Ti6Ga3Al (space group P21/m) was studied in r²SCAN, where its mean atoms-in-molecules (AIM) charge on Ti equals 0.81 e, its mean atoms-in-molecules (AIM) charge on Ga equals -1.32 e and its mean atoms-in-molecules (AIM) charge on Al equals -0.90 e. Within r²SCAN, orthorhombic Y2Zn3Al (space group Imm2, #44) is found to have a volume-normalized absorption cross section of a small nanosphere in water (400–700 nm) of 28 μm²/μm³ and a volume-normalized absorption cross section of a small nanosphere in water (700–1350 nm) of 5.6 μm²/μm³.